Computed values

Formula & Symmetry & Method & Result \\
\hline
51R-SiC & - & PET-OMAD-S (machine-learned potential) & cell volume V (hexagonal axes, 102 atoms) 1056 Å³ \\
Y2MgAg & Fm-3m & r²SCAN & cell volume V 410.2 Å³; number of atoms in the cell 16 \\
HfS2 & P63mc & optB88-vdW & cell volume V 135.3 Å³; number of formula units Z 2 \\
VTeI & P21/m & HSE06+D3 & cell volume V (6 atoms) 174.8 Å³ \\
ScNi2Si2 & I4/mmm & HISS & cell volume V (Z = 2) 135.4 Å³ \\
NiPtCm2O6 & P21/c & r2SCAN+U & cell volume V 241.6 Å³; number of atoms in the cell 20 \\
YAuOS & Cmme & GGA-PBEsol & cell volume V 273.3 Å³; number of formula units Z 4; volume per atom 17.08 Å³ \\
CoPtPd6Si8 & Pm & MACE-MPA-0 (machine-learned potential) & cell volume V 230.2 Å³; number of formula units Z 1; volume per atom 14.39 Å³ \\
YCuW2O8 & P2/c & HSE & cell volume V 298.8 Å³; number of formula units Z 2 \\
Al2AsSb & P-4m2 & GGA-PBEsol & cell volume V (4 atoms) 104.0 Å³ \\
BaSrZnAg & F-43m & GGA-PBEsol & cell volume V 481.6 Å³; number of formula units Z 4 \\
Zr6Ti4ZnAg & I4/mmm & PET-MAD-S 1.6 (machine-learned potential) & cell volume V (24 atoms) 483.4 Å³; volume per atom 20.14 Å³ \\
Na2SrBe2F8 & R-3m & PET-MAD-S 1.6 (machine-learned potential) & cell volume V (hexagonal axes, Z = 3) 444.0 Å³ \\
W3MoCu2Co10 & P4/mmm & PET-OMat-S (machine-learned potential) & cell volume V 189.3 Å³; number of formula units Z 1; volume per atom 11.83 Å³ \\
Ti4CrGe3 & I4/mcm & r²SCAN & cell volume V 492.2 Å³; number of formula units Z 4 \\
Sr5Bi3 & P63/mcm & GGA-PBEsol & cell volume V 596.3 Å³; number of formula units Z 2; volume per atom 37.27 Å³ \\
SrPtIn & P-62m & SevenNet-0 (machine-learned potential) & cell volume V 224.3 Å³; number of formula units Z 3 \\
MnRu2Zn & R-3m & MACE-MPA-0 (machine-learned potential) & cell volume V (hexagonal axes) 161.6 Å³; number of atoms in the cell 12; volume per atom 13.47 Å³ \\
Ba2ZrNbO6 & P4/mmm & SevenNet-0 (machine-learned potential) & cell volume V 149.2 Å³; number of formula units Z 1 \\
RbBa3Ir6O19 & P-3m1 & r²SCAN & cell volume V (Z = 2) 827.1 Å³; volume per atom 14.26 Å³ \\
Al2In2PAsSb2 & Fmm2 & r²SCAN & cell volume V 895.2 Å³; number of formula units Z 4; volume per atom 27.98 Å³ \\
CsCuCl2F & Fmmm & r2SCAN+rVV10 & cell volume V (Z = 8) 929.6 Å³ \\
Zr6C2NS3 & C2/m & r²SCAN & cell volume V (24 atoms) 371.3 Å³ \\
B2 LaMg & Pm-3m & r²SCAN & cell volume V 62.90 Å³; number of formula units Z 1; volume per atom 31.45 Å³ \\
MoIr6Ga & P4/mmm & GGA-PBEsol & cell volume V 113.1 Å³; number of formula units Z 1 \\
Hf2ZnGe2As2 & P-4m2 & r²SCAN & cell volume V 130.6 Å³; number of atoms in the cell 7; volume per atom 18.66 Å³ \\
vacancy-ordered double perovskite Cs2SnI6 & - & GGA-PBE & cell volume V (36 atoms) 1747 Å³; volume per atom 48.52 Å³ \\
Cs2AlBS4 & Fddd & r2SCAN+rVV10 & cell volume V (64 atoms) 1786 Å³ \\
Zn3TeS2 & Cmc21 & HSE & cell volume V (24 atoms) 543.6 Å³ \\
Ca4H5F3 & P-43m & LDA & cell volume V (Z = 1) 149.4 Å³ \\
CaZnSi & Cmcm & PET-OMat-S (machine-learned potential) & cell volume V 253.8 Å³; number of atoms in the cell 12 \\
Sc8P3S4 & C2/m & r²SCAN & cell volume V 568.5 Å³; number of formula units Z 2 \\